At the r2SCAN level, Al3GaSb3As [R3m] shows an a of 8.550 Å and a c-axis lattice parameter of 10.49 Å.
At the r2SCAN level, Cu2RhSe4 [P2/m] shows an intraband plasma frequency of 2.76 eV, a r.m.s. Fermi speed of 3.34 ×10⁵ m/s, a ρ0λ product of 23.2 ×10⁻¹⁶ Ω m², a min. plasma freq. of 2.37 eV, a largest principal plasma frequency of 3.09 eV and a figure of merit ρλ along the optimal transport axis of 19.1 ×10⁻¹⁶ Ω m².